* beta-Nb2N [P-31m]: SevenNet-0 (machine-learned potential) conventional cell volume (Z = 3) 124.0 Å³, volume per atom 13.78 Å³